Calculated properties

[r2SCAN meta-GGA] Al4 Hf1 Ni2 Zn1 (space group I4/mmm) (remark: metallic, and in good metals electrons carry most of the heat): bulk over shear modulus = 1.53, longitudinal sound speed = 6.03 km/s, transverse sound speed = 3.56 km/s, mean sound speed = 3.95 km/s, Debye temperature = 485 K, minimum lattice thermal conductivity = 1.2 W/(m K)
[r2SCAN meta-GGA] Cu2 Ge1 Mg1 Se4 (space group I-42m): bulk over shear modulus = 2.53, longitudinal sound speed = 4.41 km/s, transverse sound speed = 2.25 km/s, mean sound speed = 2.52 km/s, Debye temperature = 265 K, minimum lattice thermal conductivity = 0.62 W/(m K)
[r2SCAN meta-GGA] Ni1 Rh6 Ru1 (space group P4/mmm) (remark: metallic, and in good metals electrons carry most of the heat): bulk over shear modulus = 1.72, longitudinal sound speed = 6.34 km/s, transverse sound speed = 3.63 km/s, mean sound speed = 4.03 km/s, Debye temperature = 506 K, minimum lattice thermal conductivity = 1.3 W/(m K)
[r2SCAN meta-GGA] Pd5 Pt6 Zn1 (space group Immm) (remark: metallic, and in good metals electrons carry most of the heat): bulk over shear modulus = 3.75, longitudinal sound speed = 4.30 km/s, transverse sound speed = 1.91 km/s, mean sound speed = 2.15 km/s, Debye temperature = 260 K, minimum lattice thermal conductivity = 0.74 W/(m K)
[r2SCAN meta-GGA] stannite CZTSe: bulk over shear modulus = 2.41, longitudinal sound speed = 4.21 km/s, transverse sound speed = 2.17 km/s, mean sound speed = 2.43 km/s, Debye temperature = 255 K, minimum lattice thermal conductivity = 0.59 W/(m K)
[r2SCAN meta-GGA] Hf1 O6 Sn1 Sr2 (space group Fm-3m): bulk over shear modulus = 1.68, longitudinal sound speed = 6.67 km/s, transverse sound speed = 3.84 km/s, mean sound speed = 4.27 km/s, Debye temperature = 531 K, minimum lattice thermal conductivity = 1.4 W/(m K)
[r2SCAN meta-GGA] Ga6 Sr5 (space group Cmmm) (remark: metallic, and in good metals electrons carry most of the heat): bulk over shear modulus = 1.61, longitudinal sound speed = 3.82 km/s, transverse sound speed = 2.23 km/s, mean sound speed = 2.47 km/s, Debye temperature = 238 K, minimum lattice thermal conductivity = 0.48 W/(m K)
[r2SCAN meta-GGA] In6 Mg2 Sn1 (space group P-1) (remark: metallic, and in good metals electrons carry most of the heat): bulk over shear modulus = 3.93, longitudinal sound speed = 3.06 km/s, transverse sound speed = 1.33 km/s, mean sound speed = 1.51 km/s, Debye temperature = 153 K, minimum lattice thermal conductivity = 0.37 W/(m K)
[r2SCAN+rVV10] As4 Ba2 Ca1 Ga2 (space group C2/m): bulk over shear modulus = 1.73, longitudinal sound speed = 3.97 km/s, transverse sound speed = 2.27 km/s, mean sound speed = 2.52 km/s, Debye temperature = 251 K, minimum lattice thermal conductivity = 0.53 W/(m K)
[r2SCAN meta-GGA] Ag2 Al1 Sc3 (space group Cmmm) (remark: metallic, and in good metals electrons carry most of the heat): bulk over shear modulus = 2.34, longitudinal sound speed = 5.08 km/s, transverse sound speed = 2.65 km/s, mean sound speed = 2.97 km/s, Debye temperature = 326 K, minimum lattice thermal conductivity = 0.79 W/(m K)
[r2SCAN meta-GGA] Ba2Pd3Cu (space group R-3m) (remark: metallic, and in good metals electrons carry most of the heat): bulk over shear modulus = 3.22, longitudinal sound speed = 3.47 km/s, transverse sound speed = 1.63 km/s, mean sound speed = 1.83 km/s, Debye temperature = 197 K, minimum lattice thermal conductivity = 0.49 W/(m K)
[r2SCAN meta-GGA] Er2 Ni3 Si5 (space group Ibam) (remark: metallic, and in good metals electrons carry most of the heat): bulk over shear modulus = 1.78, longitudinal sound speed = 5.92 km/s, transverse sound speed = 3.35 km/s, mean sound speed = 3.73 km/s, Debye temperature = 454 K, minimum lattice thermal conductivity = 1.2 W/(m K)
[r2SCAN meta-GGA] Cu1 Ga8 In2 (space group P4/mmm) (remark: metallic, and in good metals electrons carry most of the heat): bulk over shear modulus = 4.83, longitudinal sound speed = 3.17 km/s, transverse sound speed = 1.28 km/s, mean sound speed = 1.44 km/s, Debye temperature = 160 K, minimum lattice thermal conductivity = 0.44 W/(m K)
[r2SCAN meta-GGA] As3 P3 S1 Sc8 (space group R-3m) (remark: metallic, and in good metals electrons carry most of the heat): bulk over shear modulus = 1.45, longitudinal sound speed = 6.73 km/s, transverse sound speed = 4.03 km/s, mean sound speed = 4.46 km/s, Debye temperature = 487 K, minimum lattice thermal conductivity = 1.1 W/(m K)
[r2SCAN meta-GGA] CaMg2MnS4 (space group I4/mmm): bulk over shear modulus = 1.53, longitudinal sound speed = 6.85 km/s, transverse sound speed = 4.05 km/s, mean sound speed = 4.48 km/s, Debye temperature = 500 K, minimum lattice thermal conductivity = 1.2 W/(m K)
[r2SCAN+rVV10] Hg3BeTe4 (space group I-42m): bulk over shear modulus = 2.66, longitudinal sound speed = 3.08 km/s, transverse sound speed = 1.54 km/s, mean sound speed = 1.73 km/s, Debye temperature = 164 K, minimum lattice thermal conductivity = 0.35 W/(m K)